| crystal | space group | case | theory | remark | result |
|---|---|---|---|---|---|
| Pd<sub>4</sub>In<sub>3</sub>Sn<sub>2</sub> | C2/m | - | PET-OMat-S (machine-learned potential) | - | lowest optical-branch frequency at the BZ center (negative for an imaginary mode) 34.43 cm⁻¹ |
| Sc<sub>3</sub>SnS<sub>6</sub> | R-3 | at T = 300 K | r2SCAN | - | lattice thermal conductivity 3.6 W/m·K; isotopically pure lattice thermal conductivity 3.6 W/m·K; lattice thermal conductivity including grain-boundary scattering (100 nm grains) 2.2 W/m·K; lattice thermal diffusivity (D<sub>lat</sub>) 2.2 mm²/s; heat capacity at constant volume (C<sub>v</sub>) 1.68 MJ/(m³ K); heat-capacity-weighted anharmonic phonon linewidth as a percentage of frequency 1.7 |
| C<sub>4</sub>H<sub>6</sub>N<sub>2</sub>O<sub>7</sub>SSr | P-1 | - | r2SCAN+rVV10 | - | effective density of states in the valence band at room temperature 2.8e+20 cm^-3; ΔE(VB1–VB2) 0.19 eV |
| CuNb<sub>3</sub>O<sub>8</sub> | P2<sub>1</sub>/c | - | PBE+D3 | - | enthalpy of formation -2.33 eV atom⁻¹ |
| Tl4InF5 | I4 | - | r2SCAN | - | shortest In–F distance 2.16 Å; shortest Tl–F distance 2.55 Å |
| KCdCo<sub>2</sub>Cl<sub>8</sub> | P-1 | - | r2SCAN+U+rVV10 | - | VB1–VB2 splitting in the spin channel of the VBM 0.10 eV |
| Hf<sub>5</sub>NiSb<sub>3</sub> | P6<sub>3</sub>/mcm | - | r2SCAN | - | absolute value of eQV_zz/h at the antimony nucleus 53.4 MHz; maximum antimony nuclear quadrupole resonance (NQR) frequency 14.5 MHz |
| Lu<sub>2</sub>SCl<sub>4</sub> | P-1 | - | r2SCAN+U, at the ground state's structure | - | estimated energy of the trivalent cerium 5d state below the bottom of the conduction band 0.77 eV |
| Ga<sub>2</sub>AlN<sub>2</sub>As | P3m1 | - | PBEsol | without LO-TO splitting | ω<sub>max</sub>(Γ) 612 cm⁻¹ |
| SrMgF<sub>4</sub> | Cmc2<sub>1</sub> | point defect H<sub>i</sub> | HSE06 | - | (-/+) thermodynamic transition level above the valence band edge 6.39 eV; (-/+) thermodynamic transition level below the conduction band edge 2.74 eV |
| NiHfF6 | R-3 | - | r2SCAN+U | - | mean combined spin moment of each Ni atom and the polarization it induces 2 μB |
| TcI<sub>2</sub>Cl<sub>2</sub> | Immm | - | r2SCAN+rVV10 | - | hole effective mass along the b axis 1.1 m0; m*<sub>h</sub>,a 2.9 m0; hole mass parallel to the c-axis 3.0 m0 |
| O | Cmcm | - | HSE06+D3 | - | theoretical energy band gap 2.27 eV |
| TlHoS<sub>2</sub> | R-3m | - | r2SCAN+SOC | - | undoped conductivity σ along lattice vector a divided by scattering time τ at 900 K 0.00032 ×10¹⁸ per Ω m s; σ<sub>cc</sub>/τ at zero doping and T = 900 K 0.00072 ×10¹⁸ per Ω m s |
| Pt<sub>2</sub>ScO<sub>6</sub> | P-31m | - | r2SCAN | - | cell volume per atom 11.4 Å³ per atom |
| CoNi<sub>2</sub>Se<sub>4</sub> | C2/m | - | OFR2 | - | density of states within about 0.2 eV of the Fermi energy 0.615 states/eV per atom |
| a-In<sub>17.3</sub>Ge<sub>9.8</sub>W<sub>6.8</sub>O<sub>66</sub> | - | - | r2SCAN+rVV10 | a learned potential made the glass | ε<sub>∞</sub> 3.93; static relative permittivity 14.5 |
| monoclinic HfO<sub>2</sub> | P2<sub>1</sub>/c | (11-1) surface plane | r2SCAN+rVV10 | - | surface ionization energy 6.85 eV |
| HfZrCr<sub>6</sub>N<sub>8</sub> | Fmmm | using the HfZrTi<sub>6</sub>N<sub>8</sub> cell parameters | PBEsol | - | net spin moment 1.03 Bohr magnetons per atom |
| half-Heusler ZrCoSb | - | - | HSE06 | - | theoretical energy band gap 1.57 eV |
| ordered Ga<sub>0.5</sub>Al<sub>0.5</sub>Sb | P-4m2 | - | r2SCAN+rVV10 and r2SCAN | signs depend on the cell's orientation | d15 coefficient 3.6 pC/N; d31 coefficient 1.7 pC/N |
| chalcopyrite CuInTe<sub>2</sub> | - | point defect Sn<sub>In</sub> | r2SCAN+rVV10 with HSE06 band edges | - | number of unpaired electrons in the +1 charge state 0.00; number of unpaired electrons in the 0 charge state 1; number of unpaired electrons in the -1 charge state 0.00 |
| CdInPS | R3m | - | r2SCAN | - | n<sub>o</sub> 2.745; n<sub>c</sub> 2.667 |
| Rb<sub>4</sub>Ag<sub>3</sub>F<sub>10</sub> | I4/mmm | - | r2SCAN | - | relative change in magnetic moment per unit volumetric strain, (dM/M)/(dV/V) 1.36; inverse volume compressibility 53.9 GPa |